## Hf₂(CN₂)N₂ (P3̄m1)
r2SCAN results
a-axis lattice thermal conductivity at 300 K (r2SCAN, phonon BTE): 3.76 W m-1 K-1
component of the lattice thermal conductivity tensor along b at 300 K (DFT-r2SCAN, BTE): 3.76 W m-1 K-1
lattice thermal conductivity along [001] at 300 K obtained by solving the BTE with r2SCAN force constants: 2.95 W m-1 K-1
cutoff MFP giving half of the total lattice thermal conductivity at 300 K by the BTE with the r2SCAN meta-GGA: 8.7 nm
isotopically pure average lattice thermal conductivity at 300 K (r2SCAN, BTE): 3.50 W m-1 K-1
relative weight of four-phonon processes in the scattering of heat-conducting phonons at 300 K (r2SCAN Boltzmann transport): 23.4 %

## MoP₂ (C2/m)
r2SCAN results
interband ε2 at 0.5 eV: 12
interband ε2 at 0.75 eV: 16
interband ε2 at 1 eV: 19
interband ε2 at 1.25 eV: 14
interband ε2 at 1.5 eV: 11
interband ε2 at 2 eV: 15

## Ti₂RhIrAs₂ (Pm), Ir vacancy (VIr), crystallographic site 1b, atomic coordinates (0.69, 0.5, 0.56)
HSE06 results
remark: further charges may be stable
charge-state transition level (0/1+) referenced to the VBM: 0.98 eV
charge-state transition level (0/1+) under the CBM: 0.74 eV
charge-state transition level (1-/0) referenced to the VBM: 1.01 eV
charge-state transition level (1-/0) under the CBM: 0.72 eV

## CsOH (Pnma), N atom occupying an O lattice site (NO)
HSE06 results
charge-state transition level (0/1+) referenced to the VBM: 1.35 eV
charge-state transition level (0/1+) under the CBM: 4.07 eV
charge-state transition level (1-/0) referenced to the VBM: 3.45 eV
charge-state transition level (1-/0) under the CBM: 1.97 eV

## Rb₂TeF₆ (I4/m)
r2SCAN results
E_above_hull: 82 meV/atom
cohesive energy: 3.56 eV/atom
calculated density: 3.67 g/cc
ΔEf with SOC: -2.550 eV/atom

## BiTh₂N₂ (I4/mmm), vacancy-mediated N self-diffusion, path: the easiest
r2SCAN on a learned potential's paths results
migration barrier Em: 1.20 eV

## D019 Fe₃Sn
r2SCAN results
single-axis rms displacement u_rms (Fe, 0 K): 0.045 angstrom
single-axis rms displacement u_rms (Sn, 0 K): 0.035 angstrom

## ordered Ba₀.₇₅Sr₀.₂₅TiO₃ (I4mm)
r2SCAN results
powder SHG coefficient: 12.1 pm/V
maximum second-order NLO coefficient d for co-polarized fundamental and SH waves: 14.5 pm/V
Miller coefficient: 0.135 pm/V

## Tl₂SiSe₃ (P1̄)
r2SCAN results
hole Fröhlich polaron binding energy: 32 meV
binding energy Eb of the Frohlich electron polaron: 25 meV

## Al2Te2ClBr (Cm), neutral Cl vacancy, 36-atom cell, from the pure elements
LDA results
remark: doubtful: it includes the strain energy of another functional's geometry
E_form: 3.57 eV

## Co₇Ge (Pmm2)
r2SCAN results
μ0M: 1.58 T
degree of spin polarisation at the Fermi energy: -55 %

## Y₂Rh₅Zn₂In (P4/mbm)
r2SCAN results
EFG Vzz (Y): -4.10 ×10²¹ V/m²
EFG asymmetry (Y): 0.21
EFG Vzz (Zn): -5.02 ×10²¹ V/m²
EFG asymmetry (Zn): 0.37
abs(CQ) for Zn: 14.8 MHz
frequency of the uppermost Zn NQR line: 4.33 MHz

## TlGaF₄ (C2/c)
r2SCAN results
6s-projected electron count per Tl site in the occupied bands: 1.8
thallium 6s band centre (filled states only, valence band top at zero): -1.54 eV
6p-projected electron count per Tl site in the occupied bands: 0.4
thallium 6p band centre (filled states only, valence band top at zero): -2.85 eV
4s-projected electron count per Ga site in the occupied bands: 0.4
gallium 4s band centre (filled states only, valence band top at zero): -6.42 eV

## Ba6Si2Bi (Immm)
r2SCAN results
density of states at the Fermi level with spin-orbit coupling: 0.27 per eV per atom

## Te₆O₁₁Br₂ (Cmcm)
r2SCAN+rVV10 results
2p-projected electron count per O site in the occupied bands: 4.9
oxygen 2p band centre (filled states only, valence band top at zero): -3.22 eV

## FeIr₂Zn (P4/mmm)
WC results
DOS within ~0.4 eV of EF: 0.864 states/eV per atom
max. atomic spin moment ms: 2.317 μB

## ordered Mg₀.₂₅Zn₀.₇₅O (Cm)
r2SCAN results
a-axis lattice thermal conductivity at 300 K (r2SCAN, phonon BTE): 26.60 W m-1 K-1
component of the lattice thermal conductivity tensor along b at 300 K (DFT-r2SCAN, BTE): 31.82 W m-1 K-1
lattice thermal conductivity along [001] at 300 K obtained by solving the BTE with r2SCAN force constants: 26.27 W m-1 K-1
cutoff MFP giving half of the total lattice thermal conductivity at 300 K by the BTE with the r2SCAN meta-GGA: 117.2 nm
isotopically pure average lattice thermal conductivity at 300 K (r2SCAN, BTE): 30.45 W m-1 K-1
relative weight of four-phonon processes in the scattering of heat-conducting phonons at 300 K (r2SCAN Boltzmann transport): 8.5 %

## Ti₅W₃CN₃ (Imm2), under 4 GPa pressure
r2SCAN results
cell volume per atom: 12.2 Å³/atom

## Li₂Pd(SO₄)₂ (P1̄)
r2SCAN results
electron effective mass along a direction 11° from [100]: 9.0 mₑ
electron effective mass m* along a direction tilted 16° from the reciprocal axis b*: 31 mₑ

## TiSi₃C₄ (Amm2), ε_biax = +2% in the (001) plane, all other strains zero
HSE06 results
calculated minimum vertical band gap: 2.601 eV

## YMgRh₄ (F4̄3m)
r2SCAN results
interband ε2 at 3 eV: 8.8
interband ε2 at 5 eV: 8.0

## Na₂BaAs₄ (C2/c)
r2SCAN+rVV10 results
E_form: -0.66 eV/atom

## TmScGe2O7 (C2)
HSE06 results
remark: 4f levels left out
calculated energy gap: 5.98 eV

## ScZr2Ni9 (P4/mmm)
r2SCAN results
3d-projected electron count per Sc site in the occupied bands: 2.1
centre of gravity of the occupied Sc 3d states with respect to the Fermi energy: -2.45 eV
4d-projected electron count per Zr site in the occupied bands: 3.3
centre of gravity of the occupied Zr 4d states with respect to the Fermi energy: -3.03 eV
3d-projected electron count per Ni site in the occupied bands: 8.9
centre of gravity of the occupied Ni 3d states with respect to the Fermi energy: -1.81 eV

## Ga₂GeTe₂ (P3m1)
G0W0 with spin-orbit coupling results
calculated energy gap: 1.02 eV

## Ta₃N₅ (001) on top of AlSb (110)
r2SCAN+rVV10 with HSE06 band edges results
Ev(Ta₃N₅) - Ev(AlSb): -2.02 eV
Ec(Ta₃N₅) - Ec(AlSb): -1.33 eV

## RhCoHgAl (F4̄3m)
PBEsol results
magnetic moment per atom: 0.05 μ_B/atom

## RuCo5 (Cmmm)
PBEsol+DMFT results
largest lasting magnetic moment of any d shell in the paramagnetic regime: 0.709 μB
maximum instantaneous local moment of a d shell: 1.628 μB
quasiparticle mass renormalization: 2.062

## CrO₂ (Pbcn)
r2SCAN+rVV10 results
daylight transmittance at a film thickness of 10 nm: 69 %
−ε1/ε2 at 1550 nm: 0.09
1550 nm reflectivity: 54 %
reflectance difference between polarizations at 1550 nm: 14 points

## 4H-SiC (0001̄) with an Ag₃Sn overlayer
r2SCAN with HSE06 band edges results
remark: this method failed its lab check
n-SBH: 2.65 eV
p-SBH: 0.49 eV

## WO₃ (P2₁/c)
r2SCAN+rVV10 results
largest longitudinal-mode acousto-optic figure of merit: 100.91 10⁻¹⁵ s³/kg
maximum n⁷p²/(ρv) for Brillouin scattering: 1780 10⁻⁹ m² s/kg
orientation-averaged dn/dp: 18.27 10⁻³ per GPa
max. stress optical coefficient (SOC): 48.84 per TPa

## NiGa2S4 (P-3m1), at 300 K
r2SCAN+rVV10 results
median speed of the phonons responsible for heat conduction along the easiest heat-flow direction: 2.3 km/s
median lifetime of heat-carrying phonons along the direction of highest thermal conductivity: 23 ps